{"formula": "tetragonal molybdenum disilicide (001)/cubic indium phosphide (110)", "xc": "r2SCAN+rVV10", "remark": "this method failed a lab check: work of separation", "work of separation (WoS) [J/m²]": 1.41}
{"formula": "NiGa/zinc selenide (001) Schottky contact", "xc": "r2SCAN with HSE06 band edges", "remark": "this method failed a lab check: a barrier's change between two contacts on one III–V crystal; this method failed a lab check: a barrier's change between two nitrides or other such compounds on Si or Ge", "electron injection barrier [eV]": 0.90, "hole injection barrier [eV]": 1.39}
{"formula": "Bi2Te3", "sg": "P-3m1", "case": "holes", "xc": "HSE06 + spin-orbit coupling", "thermoelectric power at 900 K and a carrier density of 1e+18 cm⁻³ [uV/K]": -36, "thermoelectric power at 900 K and a carrier density of 1e+20 cm⁻³ [uV/K]": 146, "thermoelectric power at 900 K and a carrier density of 1e+21 cm⁻³ [uV/K]": 121}
{"formula": "TlIn2AlS4", "sg": "C2/c", "xc": "r2SCAN", "calculated density [g/cm^3]": 4.50, "energy relative to the most stable decomposition products [meV atom⁻¹]": 65, "atomisation energy per atom [eV atom⁻¹]": 3.60}
{"formula": "LaNiZn2Ga", "sg": "P4/mmm", "xc": "r2SCAN", "magnitude of CQ(Zn) [MHz]": 26.4, "highest Zn NQR frequency [MHz]": 7.90, "EFG Vzz (Ga) [×10²¹ V/m²]": -12.4, "EFG asymmetry parameter η at the Ga site": 0.00, "magnitude of CQ(Ga) [MHz]": 51.1, "highest Ga NQR frequency [MHz]": 25.6}
{"formula": "CrFe3Rh12", "sg": "P4/mmm", "xc": "r2SCAN", "enthalpy of formation [eV atom⁻¹]": -0.12}
{"formula": "YTa7O19", "sg": "P-6c2", "xc": "r2SCAN", "calculated Kane energy at the minimum direct band gap [eV]": 0.00}
{"formula": "YScCuIn", "sg": "F-43m", "xc": "r2SCAN", "real part of the dielectric function at 633 nm": -0.33, "dielectric loss factor ε″ at 633 nm wavelength": 14}
{"formula": "YPdZnGe2", "sg": "I-4m2", "xc": "r2SCAN", "mean atomic volume [Å3/atom]": 18.0}
{"formula": "Ba5In4Te4S7", "sg": "Imm2", "xc": "r2SCAN and r2SCAN+rVV10", "total (electronic + ionic) dielectric constant": 11.7}
{"formula": "BaPdO2", "sg": "Cmcm", "xc": "r2SCAN", "mean atomic volume [Å3/atom]": 17.6}
{"formula": "delafossite PtCoO2 (01-12)/rhombohedral potassium lutetium sulfide (10-14)", "xc": "r2SCAN+rVV10", "remark": "this method failed a lab check: work of separation", "work of separation (WoS) [J/m²]": 0.92}